{"formula": "Ca₂CuZn₂P₃", "sg": "P6₃/mmc", "xc": "r²SCAN+rVV10", "cell volume (16 atoms) [Å³]": 296.3}
{"formula": "Ba₃SrRh₄Co₄Sn₈", "sg": "I4mm", "xc": "PET-OMat-S (machine-learned potential)", "cell volume (40 atoms) [Å³]": 905.1, "volume per atom [Å³]": 22.63}
{"formula": "NiRh₄Bi₅", "sg": "Cmcm", "xc": "r²SCAN+rVV10", "cell volume (Z = 4) [Å³]": 835.2}
{"formula": "TbPdCu₄", "sg": "F4̄3m", "xc": "r2SCAN", "cell volume (24 atoms) [Å³]": 343.7}
{"formula": "CrB-type tantalum monoboride", "xc": "MACE-MPA-0 (machine-learned potential)", "cell volume [Å³]": 90.75, "number of formula units Z": 4}
{"formula": "Hf6C", "sg": "P-31m", "xc": "BEEF-vdW", "cell volume [Å³]": 141.5, "number of atoms in the cell": 7, "volume per atom [Å³]": 20.21}
{"formula": "SrCaNb₂O₆", "sg": "Pmm2", "xc": "r2SCAN", "cell volume [Å³]": 569.2, "number of formula units Z": 4, "volume per atom [Å³]": 14.23}
{"formula": "Cs₂AgPbBrCl₅", "sg": "I4", "xc": "SevenNet-0 (machine-learned potential)", "cell volume (20 atoms) [Å³]": 670.6}
{"formula": "MnFe", "sg": "C2/m", "xc": "r2SCAN", "cell volume (Z = 4) [Å³]": 104.9}
{"formula": "BiSbS₃", "sg": "R3m", "xc": "PBE+D3(BJ)", "cell volume (hexagonal axes) [Å³]": 368.0, "number of formula units Z": 3}
{"formula": "Na₂BeSiO₄", "sg": "I4̄", "xc": "r²SCANh", "cell volume (Z = 2) [Å³]": 166.7}
{"formula": "hafnium nitride iodide (HfNI)", "sg": "R3̄m", "xc": "r²SCAN+rVV10", "cell volume (hexagonal axes) [Å³]": 370.8, "number of atoms in the cell": 18}